PET-MAD-S 1.6 (machine-learned potential) run on CdSb4 (#14) finished: unit-cell volume = 326.8 Å³, number of formula units Z = 2